DFT results

Formula, Symmetry, System, Functional, Remark, net magnetization [Bohr magnetons per atom], experiment
Co5Fe, "P-62m, No. 189", -, r²SCAN, -, 1.92, -
Al2Mn, "Cmcm, No. 63", -, r²SCAN, -, 0.00, -
Cr3Mn3O8, "C2/m, No. 12", -, r2SCAN+U, -, 0.00, -
Ta4CN3, "C2, No. 5", -, r²SCAN, -, 0.00, -
ScCuEuSeS2, "Cmcm, No. 63", -, r²SCAN, -, 1.17, -
PtBiSrO6, "P312, No. 149", -, r²SCAN, -, 0.11, -
Co2MnMg, "P4/mmm, No. 123", "(001)-plane biaxial strain: -2.25%, cell clamped out of plane", TM, -, 0.84, -
TiCaF5, "C2/c, No. 15", -, r²SCAN, the magnetic order is undecided, 0.14, -
Pd3FeTi4, "P4/mmm, No. 123", "(1 1 0) slab, thickness t = 4.0 Å", GGA-PBEsol, -, 0.25, -
Na2LiHgF6, P1, -, r²SCAN, -, 0.10, -
FeBa2As2O6, "C2/m, No. 12", -, r2SCAN+U, -, 0.36, -
GaLi4SbO6, "C2, No. 5", -, r²SCAN, -, 0.00, -
La7As5P, "Cmcm, No. 63", -, r2SCAN+rVV10, -, 0.07, -
Co4IrRu, "C2/m, No. 12", -, r²SCAN, -, 1.59, -
Pu2CeBr8, "Cm, No. 8", -, r2SCAN+U, -, 0.00, -
CuFeSb2Te2, "Pmc21, No. 26", -, LDA+SOC, not the ground state, 0.39, -
MnLa2O4, "I4/mmm, No. 139", -, r2SCAN+rVV10, not the ground state, 0.64, -
Al2RuVO6, R32, -, r2SCAN+U, -, 0.00, -
CrCoLi2O4, "C2/m, No. 12", uniaxially strained by +0.5% along [001], HSE, -, 0.00, -
Pd5Y3, "Cmcm, No. 63", -, r²SCAN, -, 0.00, -
Al2PtPdTi2, "P-6m2, No. 187", -, r²SCAN, -, 0.00, -
GaFe3, "Immm, No. 71", uniaxially strained by -1% along [010], DFT-LDA, -, 1.21, -
IrLaBa2O6, "C2/m, No. 12", -1% (001) biaxial strain, HSE, -, 0.20, -
TaMnAgS4, "Imma, No. 74", -, r²SCAN, -, 0.00, -
CuBa4, "Cmce, No. 64", -, r2SCAN+rVV10, -, 0.11, -
TiCaCl6, "R-3, No. 148", -, r2SCAN+rVV10, -, 0.00, -
Fe3Ge, Pm-3m, "-3% uniaxial strain along [111], other dimensions held", DFT-LDA, -, 1.52, "unstrained Fe3Ge (cubic L1_2 (ε1), Pm-3m): saturation moment per atom 1.65 μB (0 K)"
Pd2Co5, "Immm, No. 71", antiferromagnetic order between adjacent (110) planes, GGA-PBEsol, -, 0.00, -
AlRhCoMg, "F-43m, No. 216", -, r²SCAN, -, 0.00, -
Ta2MnFe5B2, P4/mbm, -, r²SCAN, -, 0.00, -
HgTl2S4, "I-42m, No. 121", -, r²SCAN, -, 0.00, -
CuEr2Se, "Cmcm, No. 63", -, r²SCAN, 4f moments left out, 0.00, -